r²SCAN predicts that Zr$_6$PdGe$_2$ (P$\bar{6}$2m) has a cell volume of 183.2 Å³, a number of atoms in the cell of 9 and a volume per atom of 20.35 Å³. PET-OMat-S (machine-learned potential) gives cubic potassium metatantalate a cell volume (Z = 1) of 65.29 Å³. r²SCAN predicts that Mg2Pt (Fddd) has a cell volume (48 atoms) of 897.1 Å³. LDA predicts that Cd2SeTe (I-42d) has a cell volume (16 atoms) of 487.8 Å³ and a volume per atom of 30.49 Å³. r²SCAN predicts that Mg5BeSSe5 (R3) has a cell volume (hexagonal axes, Z = 3) of 860.9 Å³. PBEsol gives Lu3HfN4 (Pm-3m) a cell volume of 99.52 Å³ and a number of formula units Z of 1. r²SCAN gives NiPdSi (P4/nmm) a cell volume (6 atoms) of 75.42 Å³ and a volume per atom of 12.57 Å³. r2SCAN+rVV10 gives CrB-type YbSi a cell volume (8 atoms) of 171.8 Å³. HSE06 gives Sc5Hf3N8 (R-3m) a cell volume (hexagonal axes, 48 atoms) of 545.6 Å³. HSE06 gives TiCoSi (P4/nmm) a cell volume of 77.79 Å³ and a number of formula units Z of 2. r²SCAN gives ZnCrMoS$_4$ (Imm2) a cell volume (Z = 4) of 510.7 Å³. r2SCAN+U gives Li3Cr2O5 (P1) a cell volume of 168.0 Å³, a number of atoms in the cell of 20 and a volume per atom of 8.400 Å³. r²SCAN gives BaLaO (P4/nmm) a cell volume (Z = 2) of 234.2 Å³ and a volume per atom of 39.04 Å³. r²SCAN predicts that NiRhBeSi (Pmmm) has a cell volume of 43.36 Å³ and a number of formula units Z of 1. revTPSS predicts that antiperovskite Fe$_3$RhN (Pm$\bar{3}$m) has a cell volume (5 atoms) of 55.23 Å³ and a volume per atom of 11.05 Å³. r2SCAN+D3(BJ) predicts that tungsten sulfide selenide (Cm) has a cell volume (18 atoms) of 348.4 Å³.